{"formula": "Nb3Co4Zn", "sg": "R-3m", "xc": "PBEsol+DMFT", "linear specific heat coefficient γ [mJ/(mol K²)]": 63.640}
{"formula": "Pd2AgSn", "sg": "Fm-3m", "xc": "PBEsol+DMFT", "linear specific heat coefficient γ [mJ/(mol K²)]": 3.264}
{"formula": "CoAg₂AuIn₂", "sg": "P4̄m2, tetragonal", "case": "constrained to the CoPd₂AuIn₂ lattice", "xc": "PBEsol+DMFT", "linear specific heat coefficient γ [mJ/(mol K²)]": 9.342}
{"formula": "CaCoAuSiGe", "sg": "Imm2, orthorhombic", "case": "superlattice period 1 + 1", "xc": "PBEsol+DMFT", "linear specific heat coefficient γ [mJ/(mol K²)]": 21.550}